Computed values

Calculations on SmAlO3 in Pnma (600 K) with r²SCAN yield a phonon frequency below which 50% of the heat is carried for a grain size of 100 nm of 101 cm^-1 and a phonon frequency below which 90% of the heat is carried for a grain size of 100 nm of 537 cm^-1.
With r²SCAN, we obtain for YAu4Zn6 in P-6m2 a minimum gold–zinc bond distance d_min of 2.54 Å and a minimum yttrium–gold bond distance d_min of 3.21 Å.
Calculations on Ba2CuAuSb2 in P-6m2 with r2SCAN+rVV10 yield a solar absorptance of an opaque sample of 59 %, a visible light transmittance of a 10 nm film of 26 %, a width of the hyperbolic region of 0.00 eV and a mean interband ε″ (800–2500 nm) of 4.9.
Calculations on F on S's site in Cu2CdGeSe2S2 in Fmm2 with r2SCAN with HSE06 band edges yield an E(+/-) - E_VBM of 0.97 eV and an E_CBM - E(+/-) of 0.25 eV.
Calculations on Zr6C3O2 in C2/m with r²SCAN yield an imaginary part of the interband dielectric function at 3 eV of 8.2 and an imaginary part of the interband dielectric function at 5 eV of 6.7.
With HSE06, we obtain for BaAg2RuBr8 in P-1 a calculated band gap of the monolayer of 1.07 eV.
Calculations on CuIBr3 in P-1 with r2SCAN+rVV10 yield a separation of the two highest valence bands in the VBM spin channel of 0.07 eV.
With vdW-DF3-opt2, we obtain for BaSbTe2F in P4/nmm an enthalpy of formation of -1.6 eV atom⁻¹.